Computed values

At the mBEEF level, V_Al⁰ (next to 8 Co) in Co2PtNi2Al5 (P4mm) (40-atom supercell) shows a density of states within about 0.4 eV of the Fermi energy of 0.368 states/eV per atom.